crystal	space group	functional	magnetic moment [μB/formula unit]
ScMgH₄	R3̄m	r²SCAN	0.00